DFT results

Y3Co2Zn (space group P4/mmm) was studied in PET-OMat-S (machine-learned potential), where its volume of the conventional unit cell (6 atoms) equals 121.0 Å³.
Within HSE06, V5Pd (space group P4/mmm) is found to have a volume of the conventional unit cell (Z = 1) of 79.89 Å³.
YRhZnCd$_{3}$ (space group R3m, #160) was studied in PBEsol, where its volume of the conventional unit cell (hexagonal axes, Z = 3) equals 335.0 Å³.
Within PBEsol, Ni$_{3}$O$_{4}$ (space group Fd$\bar{3}$m, #227) is found to have a volume of the conventional unit cell (56 atoms) of 514.3 Å³.
BiInS$_{3}$ (space group Pnma, #62) was studied in PBEsol, where its volume of the conventional unit cell (Z = 4) equals 472.0 Å³.
CdCoCu4O6 (space group Pmm2) was studied in r2SCAN (remark: not the ground state; doubtful), where its volume of the conventional unit cell (12 atoms) equals 131.2 Å³.
Ca3Bi2O (space group Pbam) was studied in r2SCAN, where its volume of the conventional unit cell equals 655.9 Å³ and its number of atoms in the cell equals 24.
Within HSE06, Rb$_{2}$Te$_{5}$ (space group C2/m, #12) is found to have a volume of the conventional unit cell of 568.5 Å³ and a number of formula units Z of 2.
Within rev-vdW-DF2, indium selenochloride (space group P3m1, #156) is found to have a volume of the conventional unit cell of 80.29 Å³ and a number of atoms in the cell of 3.
trigonal tellurium was studied in revPBE+D3(BJ), where its volume of the conventional unit cell (3 atoms) equals 92.11 Å³.
Pb3Ga2O6 (space group I4/mmm) was studied in r2SCAN, where its volume of the conventional unit cell equals 309.9 Å³ and its number of atoms in the cell equals 22.
Within PBE+U, CsK$_{2}$Ni$_{2}$F$_{9}$ (space group P6$_{3}$/mmc, #194) is found to have a volume of the conventional unit cell (Z = 2) of 468.4 Å³ and a volume per atom of 16.73 Å³.
Within LDA, Fe2Al (space group P-3m1) is found to have a volume of the conventional unit cell (3 atoms) of 33.91 Å³ and a volume per atom of 11.30 Å³.
Cu$_{3}$Mg$_{2}$CdSb$_{4}$ (space group P$\bar{4}$2m, #111) was studied in PBEsol, where its volume of the conventional unit cell (Z = 1) equals 240.4 Å³.
In$_{2}$Ga$_{4}$As$_{3}$Sb$_{3}$ (space group P3m1, #156) was studied in r2SCANh, where its volume of the conventional unit cell (Z = 1) equals 329.2 Å³ and its volume per atom equals 27.43 Å³.
TiNbMnFe (space group F$\bar{4}$3m, #216) was studied in r2SCAN, where its volume of the conventional unit cell equals 215.5 Å³ and its number of atoms in the cell equals 16.
Si$_{3}$GeC$_{6}$ (space group Cm, #8) was studied in r2SCAN, where its volume of the conventional unit cell (20 atoms) equals 197.5 Å³.
Within WC, InCu$_{2}$PSe$_{4}$ (space group I$\bar{4}$2m, #121) is found to have a volume of the conventional unit cell of 375.3 Å³, a number of formula units Z of 2 and a volume per atom of 23.46 Å³.
EuBe$_{2}$N$_{2}$ (space group I4/mcm, #140) was studied in r2SCAN+rVV10, where its volume of the conventional unit cell equals 225.6 Å³ and its number of formula units Z equals 4.
Ta$_{6}$MoW$_{4}$Ir (space group Imm2, #44) was studied in r2SCAN, where its volume of the conventional unit cell equals 399.0 Å³, its number of atoms in the cell equals 24 and its volume per atom equals 16.63 Å³.
Within HSE06, Li$_{4}$Ta$_{3}$NbO$_{12}$ (space group R3, #146) is found to have a volume of the conventional unit cell (hexagonal axes, 60 atoms) of 630.6 Å³.
Cs24Sn7As2Te23 (space group P1) was studied in HSEsol, where its volume of the conventional unit cell (56 atoms) equals 2540 Å³.
TiCu (space group P$\bar{6}$m2, #187) was studied in PBEsol, where its volume of the conventional unit cell equals 27.65 Å³ and its number of atoms in the cell equals 2.
Ti$_{4}$O$_{5}$ (space group I4/m, #87) was studied in PET-OMAD-S (machine-learned potential), where its volume of the conventional unit cell (Z = 2) equals 176.5 Å³.